Simulation summary

CuCa₂O₂Cl (R3̄m)
functional: HSE
computed VBM–CBM gap: 4.2 eV

BaBO₃ (P1)
functional: DD-PBE0+SOC
computed VBM–CBM gap: 7.2 eV

lead bismuth selenide Pb₃Bi₂Se₆ (R3̄m)
functional: HSE
computed VBM–CBM gap: 0.9 eV

intermetallic BaZn₂AlSn(1 0 0) (I4mm), 4.6 Å film
functional: HSE12+SOC
computed VBM–CBM gap: 0.0 eV

C8H15N5O8 (P-1)
functional: HSE
computed VBM–CBM gap: 4.8 eV

Cu₂CaGeS₄ (I222)
functional: r²SCAN
computed VBM–CBM gap: 1.6 eV

intermetallic NbFeAl (Imma)
functional: r²SCAN
computed VBM–CBM gap: 0.0 eV

cobalt indium fluoride CoInF₆ (P1̄)
functional: HSE
computed VBM–CBM gap: 4.0 eV

YSe₂S (Cmcm)
functional: HSE
computed VBM–CBM gap: 0.0 eV

titanium tin oxide Ti₃SnO₈ (P4̄3m), on the lattice of Zr3SnO8
functional: HSE12s+SOC
computed VBM–CBM gap: 3.7 eV

nickel vanadium oxide NiV₂O₆ (C2/c)
functional: r2SCAN+U+rVV10
computed VBM–CBM gap: 2.8 eV

thallium scandium plutonium selenide Tl₂ScPuSe₄ (P2/m)
functional: HSE
computed VBM–CBM gap: 1.5 eV

yttrium magnesium aluminum carbide YMg₅Al₉C₁₀ (P1)
functional: HSE
computed VBM–CBM gap: 2.3 eV

FrAs4O6Cl (P6/mmm)
functional: HSE
computed VBM–CBM gap: 4.7 eV

YPTeSe₃ (P1̄)
functional: HSE
computed VBM–CBM gap: 1.2 eV

TlScLi₂S₂Se₂ (P1), -2.25% uniaxial strain along [010]
functional: r2SCAN+rVV10
computed VBM–CBM gap: 1.9 eV

francium potassium arsenide Fr₂KAs (P6₃/mmc)
functional: HSE
computed VBM–CBM gap: 0.3 eV

C₁₄H₁₄B₂N₂O₁₂Pt (P1̄)
functional: HSE
computed VBM–CBM gap: 3.1 eV

barium copper mercury fluoride BaCuHgF₆ (C2)
functional: HSE
computed VBM–CBM gap: 4.8 eV

lanthanum erbium indium oxide La₂Er₂In₂O (I4/mmm)
functional: HSEsol
computed VBM–CBM gap: 0.0 eV

GeBiSbSe4, sheet
functional: GGA-PBEsol
computed VBM–CBM gap: 0.0 eV

cesium cerium molybdenum oxide CsCeMo₂O₈ (P3̄m1)
functional: HSE
computed VBM–CBM gap: 3.0 eV

C₁₄H₁₂N₂S₄ (P1̄), at 8 GPa
functional: HSE06+D3(BJ)
computed VBM–CBM gap: 1.3 eV

ordered Mg₀.₅Cd₀.₅Te (P4̄m2)
functional: DD-r2SCANH with spin-orbit coupling
computed VBM–CBM gap: 2.5 eV

NpOF (Pmmn)
functional: HSE
computed VBM–CBM gap: 2.7 eV

YSc2AgN (P4/mmm)
functional: r²SCAN
computed VBM–CBM gap: 0.0 eV

RuAl3 (P63/mmc), +1% biaxial strain in the (11-20) plane
functional: DFT-LDA
computed VBM–CBM gap: 0.0 eV

CaFe₂O₁₀P₂ (Fddd)
functional: r2SCAN+U
computed VBM–CBM gap: 0.0 eV

Sr2CaMgCl8 (Cmmm)
functional: TM
computed VBM–CBM gap: 4.9 eV

ordered MgSn₀.₅Ge₀.₅N₂ (Pmn2₁)
functional: GW (G0W0 from r2SCAN)
computed VBM–CBM gap: 3.1 eV

In₄Ga₃As₄Sb₃ (R3m), -1% biaxial strain in the (0001) plane
functional: r²SCAN
remark: doubtful: the gap is so narrow that the bands may be crossed or inverted
computed VBM–CBM gap: 0.1 eV

intermetallic FeCo₂ (P4/mmm)
functional: HSE
computed VBM–CBM gap: 0.0 eV